Simulation summary

zirconium silicon telluride (ZrSiTe), 2D sheet, ε = +3% along the shortest lattice translation, zero transverse strain; r2SCAN; uniaxial stress (tension positive): 5.205 N/m